Cu2HgSiS4 (space group Pmn21) by AMSET without the carriers' screening of phonons (r2SCAN's bands fitted to HSE06's, with spin-orbit coupling) => polar optical phonon (POP) fraction of intrinsic hole scattering at 600 K 97 %, AMSET peak σS² along the most favorable axis divided by σS² along the least favorable axis at equal p-type doping and 600 K 2.4, AMSET best-axis power factor S²σ at optimal hole doping at 600 K 15.4 μW/(cm K²), σ (p = 10¹⁹ cm⁻³, 600 K, AMSET) 8 S/cm, AMSET carrier mobility at a p-type doping level of 10¹⁹ cm⁻³ and T = 600 K 5 cm²/Vs